Simulation summary

YMgRh4Sb2 (R-3m)
functional: DFT (r2SCAN)
ΔH_f: -0.7 eV per atom

Ag6RhBr12 (R-3)
functional: r2SCAN+rVV10
(ρλ)_max (worst transport axis): 289 ×10⁻¹⁶ Ω m²